Simulation summary

r2SCAN meta-GGA run on WMnIr2 in I4/mmm, #139 finished: largest spin moment within a sphere = 3.34 μB
r2SCAN meta-GGA run on PuIn3 in Pm-3m, #221 finished: largest spin moment within a sphere = 5.30 μB
r2SCAN+U run on MgVP2O7 in C2, #5 finished: largest spin moment within a sphere = 2.27 μB
r2SCAN meta-GGA run on WCo in P63/mmc, #194 finished: largest spin moment within a sphere = 0.73 μB, best other order less best altermagnet = -1.6 meV per magnetic atom
r2SCAN meta-GGA run on Y2Co3NiP4 in P-4m2, #115 finished: largest spin moment within a sphere = 1.17 μB
r2SCAN meta-GGA run on Ti8Mo2Mn in C2/m, #12 finished: largest spin moment within a sphere = 3.55 μB
r2SCAN meta-GGA run on hexagonal gadolinium trihydroxide finished: largest spin moment within a sphere = 6.91 μB
r2SCAN+rVV10 run on LiBaPuTe3 in Cmcm, #63 finished: largest spin moment within a sphere = 4.96 μB
r2SCAN+U run on ZnCoO3 in P-1, #2 finished: largest spin moment within a sphere = 0.92 μB
r2SCAN meta-GGA run on barium iron arsenide in I4/mmm, #139 finished: largest spin moment within a sphere = 2.91 μB; vs observed: ordered moment = 0.87 μB (for Fe)
r2SCAN+U+rVV10 run on Fe2UI8 in C2/m, #12 finished: largest spin moment within a sphere = 3.55 μB
r2SCAN meta-GGA run on Mn3Pd4Zn in I4/mmm finished: largest spin moment within a sphere = 4.14 μB
r2SCAN meta-GGA run on Hf4Fe3Ir in Pmmm, #47 finished: largest spin moment within a sphere = 1.38 μB
r2SCAN meta-GGA run on MnPd4Au7 in P-1, #2 finished: largest spin moment within a sphere = 4.32 μB
r2SCAN+U+rVV10 run on NaMnInBr4 in P21/m, #11 finished: largest spin moment within a sphere = 4.39 μB
r2SCAN meta-GGA run on CrPd6Pt2 in P-1, #2 finished: largest spin moment within a sphere = 3.14 μB
r2SCAN meta-GGA run on YCoGa in Pnma, #62 finished: largest spin moment within a sphere = 1.48 μB, mean spin splitting in the top 1 eV of filled states = 0.048 eV, mean spin splitting in the bottom 1 eV of empty states = 0.057 eV, largest spin polarisation of a current = 16 %, best other order less best altermagnet = 12 meV per magnetic atom
r2SCAN+U run on AcCoIrO6 in P312, #149 finished: largest spin moment within a sphere = 1.08 μB
r2SCAN meta-GGA run on Pd2MnSn in P4/mmm finished: largest spin moment within a sphere = 4.28 μB; vs observed: Pd2MnSn (Fm-3m): ordered moment = 4.2 μB (for Mn)
r2SCAN meta-GGA run on CrIrP in Pnma, #62 finished: largest spin moment within a sphere = 3.15 μB, best other order less best altermagnet = -74 meV per magnetic atom
r2SCAN meta-GGA run on NbCo2Ir in Cmcm, #63 finished: largest spin moment within a sphere = 1.38 μB, best other order less best altermagnet = -8.7 meV per magnetic atom
r2SCAN+U run on CoInF5 in C2/c, #15 finished: largest spin moment within a sphere = 2.63 μB, best other order less best altermagnet = -0.2 meV per magnetic atom
r2SCAN meta-GGA run on BiScIrO6 in P-31c, #163 finished: largest spin moment within a sphere = 1.03 μB
r2SCAN meta-GGA run on MoPt6Zn in P4/mmm, #123 finished: largest spin moment within a sphere = 0.59 μB